{"formula": "Ga₄LaPd", "sg": "Cmcm, orthorhombic", "xc": "r²SCAN", "reflectivity at 450 nm [%]": 62, "reflectivity at 550 nm [%]": 65, "reflectivity at 633 nm [%]": 67, "reflectivity at 650 nm [%]": 68}
{"formula": "CuGaNb", "sg": "I4/mmm, tetragonal", "xc": "r²SCAN", "L* value": 76, "CIE 1976 a* coordinate": 3, "b*": 0.00, "chroma C*": 3}
{"formula": "BeGa₄MnSe₈", "sg": "P4̄, tetragonal", "xc": "r²SCAN", "antiferromagnetic transition temperature [K]": 19, "T_ord (mean field) [K]": 32, "θCW [K]": -44, "energy width of the spin-wave spectrum [meV]": 3.9, "highest magnon speed [km/s]": 3.2, "velocity of the slowest spin waves [km/s]": 1.3}
{"formula": "Y3Cu4Ge4", "sg": "Immm", "xc": "r²SCAN", "L* value": 73, "CIE 1976 a* coordinate": 3, "b*": -2, "chroma C*": 3}
{"formula": "Zr3RuIr2", "sg": "Cmmm", "xc": "r²SCAN", "ε″ (interband, 3 eV)": 17, "ε″ (interband, 5 eV)": 13}
{"formula": "Ni5Au3", "sg": "Cmmm", "xc": "r²SCAN", "average Bader volume per Ni atom [Å³]": 10.9, "average Bader volume per Au atom [Å³]": 17.0}
{"formula": "Al₄IrNiRu₂", "sg": "R3̄m, rhombohedral", "xc": "r²SCAN", "⟨q_Bader⟩(Ni) [e]": -1.20, "⟨q_Bader⟩(Ru) [e]": -2.21, "⟨q_Bader⟩(Ir) [e]": -2.86, "⟨q_Bader⟩(Al) [e]": 2.12}
{"formula": "Br₆Li₂U", "sg": "C2/m, monoclinic", "xc": "r2SCAN+U", "average on-site IFC (Li) [N/m]": 17, "average on-site IFC (U) [N/m]": 207, "average on-site IFC (Br) [N/m]": 53}